Simulation summary

Formula  Space group  Theory  Resistivity times mean free path along worst axis [×10⁻¹⁶ Ω m²]
Pt4Rh5  No. 139  r2SCAN meta-GGA  4.18
Al8PtY2  No. 123  r2SCAN meta-GGA  36.4